Simulation summary

crystal  symmetry  functional  interband ε2 (3 eV)  interband ε2 (5 eV)
hexagonal HfNiP  P6<sub>3</sub>/mmc, No. 194  DFT-r2SCAN  13  12